First-principles data

Al2ZnY3 (P-3m1, trigonal) / MACE-MPA-0 (machine-learned potential) / cell volume V: 281.7 Å³ / number of atoms in the cell: 12
BeVF4 (Cmcm) / r²SCAN+U / cell volume V (24 atoms): 274.1 Å³ / volume per atom: 11.42 Å³
Bi2MnTe4 (R-3m, rhombohedral) / PBE+D3(BJ) / cell volume V (hexagonal axes): 639.9 Å³ / number of formula units Z: 3
ScH2F (P4/mmm, tetragonal) / GGA-PBEsol / cell volume V: 59.93 Å³ / number of formula units Z: 1 / volume per atom: 14.98 Å³